Calculations on Ru4WSc2Lu(201) surface in P4/mmm, no. 123 with r²SCAN yield a surface energy σ of 2.30 J m⁻².
Calculations on BiTl2SbTe4 in P2/m, no. 10 with r²SCAN+rVV10 shifted to the HSE06 gap yield a n∞ of 5.12, an electronic contribution to the dielectric constant of 26.2, a real part of the complex refractive index at 589 nm of 6.95, an optical birefringence (λ → ∞) of 0.050, a birefringence at 589 nm of 0.261 and a direct optical absorption onset E_onset at 1 μm⁻¹ of 0.90 eV.